Calculated properties

Calculations on neutral Bi on the Sn site in monoclinic Bi4Sn2In5 in P2/m, no. 10 (33-atom supercell, elemental reference states) with vdW-DF3-opt2 (remark: doubtful: it includes the strain energy of another functional's geometry) yield a formation enthalpy of 0.13 eV.